Calculated properties

At the DFT (r2SCAN) level, triclinic Ga2MgSeS2Te [P1] shows a conventional cell volume of 179.3 Å³ and a number of atoms in the cell of 7.

At the PET-OMat-S+D3(BJ) (machine-learned potential) level, monoclinic AgScI4 [P2/m] shows a conventional cell volume (Z = 1) of 202.9 Å³.

According to optB88-vdW, cubic Pd [Fm-3m] has a conventional cell volume (4 atoms) of 61.41 Å³ and a volume per atom of 15.35 Å³.

At the MACE-MPA-0 (machine-learned potential) level, rhombohedral MgCaSi2O6 [R-3] shows a conventional cell volume (hexagonal axes) of 346.0 Å³ and a number of atoms in the cell of 30.

At the SCAN+rVV10 level, trigonal Mg2STe [P3m1] shows a conventional cell volume of 109.8 Å³ and a number of atoms in the cell of 4.

According to HSE06+D3, AgZn2AlSe4 [I-4] has a conventional cell volume (16 atoms) of 366.6 Å³ and a volume per atom of 22.91 Å³.

At the r2SCAN+rVV10 level, tetragonal PtNiMg2Sb2 [P-4m2] shows a conventional cell volume of 116.0 Å³ and a number of atoms in the cell of 6.

At the DFT (r2SCAN) level, monoclinic Mo2Ba4LiN7 [P2/c] shows a conventional cell volume of 1029 Å³ and a number of atoms in the cell of 56.

According to DFT (PBEsol), BaPdAgBiSb [Pma2] has a conventional cell volume (Z = 4) of 515.1 Å³.

According to DFT (LDA), Sn4TeSSe6 [Cm] has a conventional cell volume (24 atoms) of 600.1 Å³.

At the DFT (PBEsol) level, TiNb5C6 [C2/m] shows a conventional cell volume of 260.2 Å³ and a number of atoms in the cell of 24.

At the hybrid DFT (HSE06) level, hexagonal TiSe [P6_3/mmc] shows a conventional cell volume (4 atoms) of 66.61 Å³.

At the DFT (PBEsol) level, monoclinic ZnMg3S2Te2 [C2] shows a conventional cell volume of 420.8 Å³ and a number of formula units Z of 2.

At the BEEF-vdW level, Ag2Ga2S3Se [R3m] shows a conventional cell volume (hexagonal axes) of 629.5 Å³, a number of formula units Z of 3 and a volume per atom of 26.23 Å³.

According to DFT (PBE), alpha-BaZn2As2 [Pnma] has a conventional cell volume (Z = 4) of 475.4 Å³.

At the DFT (PBEsol) level, low-cristobalite AlPO4 [C2221] shows a conventional cell volume (24 atoms) of 365.3 Å³.

According to r2SCAN+rVV10, monoclinic Hg2MgCs2Te4 [C2/m] has a conventional cell volume (Z = 2) of 646.4 Å³.

According to DFT (PBE), orthorhombic PdTaSi [Pnma] has a conventional cell volume (12 atoms) of 182.4 Å³.

According to PET-MAD-S 1.6 (machine-learned potential), orthorhombic PbZnCu2S4 [Ama2] has a conventional cell volume of 655.2 Å³ and a number of formula units Z of 4.

At the DFT (r2SCAN) level, orthorhombic In2AuNa [Cmcm] shows a conventional cell volume of 369.8 Å³, a number of atoms in the cell of 16 and a volume per atom of 23.11 Å³.

At the hybrid DFT (HSE06) level, Cu7Ag [Fm-3m] shows a conventional cell volume of 408.4 Å³ and a number of formula units Z of 4.

According to rigid-ion Morse (force field), Ge2SnSiO8 [Imm2] has a conventional cell volume of 234.5 Å³ and a number of formula units Z of 2.

At the MACE-MPA-0 (machine-learned potential) level, orthorhombic IrY3 [Cmcm] shows a conventional cell volume of 437.3 Å³ and a number of formula units Z of 4.

According to SevenNet-0 (machine-learned potential), tetragonal GeTiO3 [I4/m] (remark: doubtful: it relaxed to a cell whose proportions differ from the given one's by over 8%) has a conventional cell volume of 626.1 Å³ and a number of atoms in the cell of 40.

At the MACE-MPA-0 (machine-learned potential) level, tetragonal Ru4WV5 [P4/mmm] shows a conventional cell volume of 138.8 Å³ and a number of formula units Z of 1.

At the DFT (r2SCAN) level, Ga3AlP2Sb2 [Cmm2] shows a conventional cell volume of 390.3 Å³, a number of formula units Z of 2 and a volume per atom of 24.39 Å³.

At the DFT (r2SCAN) level, triclinic SbPO5H [P-1] shows a conventional cell volume (Z = 2) of 198.6 Å³.

According to DFT (LDA), rhombohedral Sb4Te3 [R-3m] has a conventional cell volume (hexagonal axes, Z = 3) of 647.5 Å³ and a volume per atom of 30.83 Å³.

According to DFT (r2SCAN), Y3GaSe2 [C2/m] has a conventional cell volume (Z = 4) of 595.6 Å³ and a volume per atom of 24.81 Å³.

At the r2SCAN+SOC level, rhombohedral Ag2AuMg4 [R-3m] shows a conventional cell volume (hexagonal axes) of 409.8 Å³ and a number of formula units Z of 3.

According to DFT (r2SCAN), orthorhombic ZnNiLaCa [Amm2] has a conventional cell volume (8 atoms) of 195.1 Å³ and a volume per atom of 24.39 Å³.

At the DFT (r2SCAN) level, orthorhombic PdMo5TiTa [Immm] shows a conventional cell volume of 253.2 Å³, a number of atoms in the cell of 16 and a volume per atom of 15.83 Å³.